Computed values

According to PBEsol+DMFT, In₂Co₄Y₂La (C2/m) has an electronic heat capacity coefficient γ of 47.268 mJ/(mol K²).